{"formula": "tetragonal ZrPd8", "sg": "I4/mmm, tetragonal", "xc": "MS-B86bl", "unit cell volume (Z = 2) [Å³]": 275.1}